Simulation summary

r²SCAN+rVV10 gives Y2MoO6(100) deposited on AlP(100) a shortest film–substrate distance of 1.67 angstrom. DFT (PBEsol) predicts that anosovite-type Ta3N5 (uniaxial strain ∥ [001]: +1.5%) has an electron band mass of 0.38 m₀. DFT (PBEsol) gives Hf4PbGe [I422] a formation energy per atom of -0.31 eV atom⁻¹. r²SCAN+rVV10 gives RuS [P4/nmm] an average Bader volume of Ru of 16.1 Å³ and an average Bader volume of S of 19.7 Å³. r²SCAN+SOC gives TaMnRuIr [F-43m] a manganese orbital moment m_orb for S ∥ a of 0.025 Bohr magnetons, a ruthenium orbital moment m_orb for S ∥ a of 0.014 Bohr magnetons and an iridium orbital moment m_orb for S ∥ a of 0.033 Bohr magnetons. r2SCAN meta-GGA gives Ca6Mg2P [Fm-3m] an ε2 at 0.5 eV excluding the intraband (Drude) term of 41, an ε2 at 0.75 eV excluding the intraband (Drude) term of 23, an ε2 at 1 eV excluding the intraband (Drude) term of 18, an ε2 at 1.25 eV excluding the intraband (Drude) term of 15, an ε2 at 1.5 eV excluding the intraband (Drude) term of 12 and an ε2 at 2 eV excluding the intraband (Drude) term of 4.8. HSE06 hybrid DFT gives a S self-interstitial in K3VO3S [P2_1/m] a (0/2+) transition level above the valence band of 0.71 eV, a (0/2+) transition level below the conduction band of 3.63 eV, a (2−/0) transition level above the valence band of 3.74 eV and a (2−/0) transition level below the conduction band of 0.59 eV. r2SCAN meta-GGA predicts that PbGaO(BO3) [Pnma] has a highest lattice vibrational frequency of 1341 1/cm, a highest zone-center longitudinal optical phonon frequency of 1341 1/cm, a phonon band centre of 456 1/cm, an equivalent Debye temperature for the first phonon frequency moment of 874 K, a largest phonon band gap of 268 1/cm and a phonon zero-point energy EZP of 84.7 meV per atom. HSE06 hybrid DFT gives La2NpPuN6 [P2_1/c] a calculated band gap of 2.01 eV. r2SCAN meta-GGA predicts that TaRuAs [F-43m] (elements: metals) has a formation energy E_f of the most favorable swap defect between two different elements of 3.28 eV. PBEsol+SOC predicts that Ba3Ta2CrO9 [P-3m1] has a total magnetic moment per atom of 0.13 μ_B/atom. HSE06 hybrid DFT gives a N-site vacancy in Sm2O2(CN2) [P-3m1] (remark: further charges may be stable; 4f levels left out) a (3−/2−) triple acceptor level above the valence band of 4.92 eV and a (3−/2−) triple acceptor level below the conduction band of 0.13 eV. r2SCAN meta-GGA predicts that TiV2W2 [P21/m] has a single-crystal elastic constant C46 of -22.2 GPa. r²SCAN+rVV10 predicts that Cu2GeTe3 [Fdd2] has a product of resistivity and electron mean free path along the least favourable axis of 434 ×10⁻¹⁶ Ω m². r²SCAN+SOC predicts that electrons in CuCoZrS4 [Imma] (remark: The undoped crystal's own electrons and holes change the coefficient by 10 μV/K or more up to 10¹⁸ per cm³ at 300 K, up to 10²⁰ at 600 K and up to 10²⁰ at 900 K, and the second set's often at heavier doping and lower temperature too. Those values hang on the gap, and on giving electrons and holes the same relaxation time. r2SCAN usually makes a gap too narrow) has a Seebeck coefficient (1e+18 cm⁻³ doping, 600 K) of -54 μV/K, a Seebeck coefficient (1e+19 cm⁻³ doping, 600 K) of -180 μV/K, a Seebeck coefficient (1e+20 cm⁻³ doping, 600 K) of -286 μV/K and a Seebeck coefficient (1e+21 cm⁻³ doping, 600 K) of -134 μV/K. r2SCAN meta-GGA predicts that NbMn2Pt [P4/mmm] has a size of the spin moment per niobium atom with spin-orbit interaction included of 1.26 Bohr magnetons, a size of the spin moment per manganese atom with spin-orbit interaction included of 3.33 Bohr magnetons and a total spin magnetization with SOC of 4.97 μB per formula unit.